DFT results

PBEsol run on Co7Er3CaSi7 in P4/nmm, tetragonal (remark: 4f moments left out) finished: net magnetic moment = 0.00 μB per formula unit
rVV10 run on Cr2GeC MAX phase (remark: in its own antiferromagnetic order) finished: total spin moment = 0.00 μB/formula unit
r2SCAN+U run on BiCe3O4Cl4 in Pmm2, orthorhombic finished: total spin moment per formula unit = 3.0 μB
mBEEF run on Al2PdRhFe2Hf2 in P-4m2, tetragonal (remark: another spin order may be lower) finished: total spin moment = 0.98 μB per formula unit
r2SCAN+rVV10 run on HgLi2SiSe4 in Pmn21, orthorhombic finished: total spin moment = 0.00 μB per formula unit
r2SCAN run on Pt7Ni5 in Pm, monoclinic finished: net magnetisation per formula unit = 6.70 μ_B
r2SCAN run on UThAs2 in R-3m, rhombohedral (remark: the magnetic order is undecided) finished: total spin moment = 2.63 μB per formula unit
r2SCAN run on CoPd2Pt5 in Fmmm finished: magnetic moment = 4.27 μB per formula unit
PBE run on VSr2I6 in R-3, rhombohedral finished: net magnetic moment = 3.00 μB per formula unit
HSEsol run on FeSi2 in Cmce finished: net magnetic moment = 0.00 μB/formula unit
HSEsol run on InAgSeS in I212121, orthorhombic finished: net moment = 0.00 μB/formula unit
r2SCAN run on Au3Rb2 in Immm, orthorhombic finished: total magnetic moment = 0.00 μB per formula unit
r2SCAN run on MnMoO5P in C2/c, monoclinic finished: magnetic moment per formula unit = 2.0 μB
r2SCAN+rVV10 run on TcBr4 in Pbca finished: total magnetic moment = 0.00 μB/formula unit
PBE+U run on chalcopyrite FeAgSe2 finished: total magnetic moment = 3.1 μB per formula unit
r2SCAN+rVV10 run on Co2SiSe4 in I-4 finished: total spin moment = 0.00 μB per formula unit